| compound | space group | functional | remark | energy relative to the composition-weighted average of GeSiN₂O and HfSiN₂O in their Cm forms [meV/atom] |
|---|---|---|---|---|
| HfGeSi₂N₄O₂ | P1 | DFT (r2SCAN) | doubtful: it includes the strain energy of another functional's geometry | 28.15 |